compound & symmetry & functional & remark & result \\
\hline
LiNbO3-type MnTiO3 & - & mBJ & - & magnetic moment per formula unit 0.00 μB \\
double perovskite Ba2YSbO6 & Fm-3m & r2SCAN+rVV10 & - & total spin moment per formula unit 0.00 μB \\
TaTiO4 & P-42_1m & GGA-PBEsol & other calculations of this phase find no net moment & total magnetic moment per formula unit 0.85 μB \\
NiPt3Sn & Pnma & r²SCAN & - & magnetic moment per formula unit 1.23 μB \\
PbCu16Be7Ge8Te32 & P-4 & HSEsol & - & net magnetic moment 0.00 μB per formula unit \\
Fe2CoPd & P4/mmm & LDA & another spin order may be lower & net magnetic moment per f.u. 7.53 μB \\
antifluorite Na2Te & - & r²SCAN & - & total magnetic moment 0.00 μB/formula unit \\
BeGeN2 & Pmc21 & HSE06 & - & total magnetic moment 0.00 μB/formula unit \\
Ag2CdGeSe4 & I-4 & r²SCAN & - & magnetic moment 0.00 μB/formula unit \\
Nb3MnO6 & P6_322 & GGA-PBEsol & - & net magnetic moment per f.u. 4.14 μB \\
PbOsF6 & R-3 & HSE06 & another spin order may be lower & total spin moment 2.0 μB/formula unit \\
Ag2Ga2Se3S & C2 & HSE06 & - & magnetic moment 0.00 μB per formula unit \\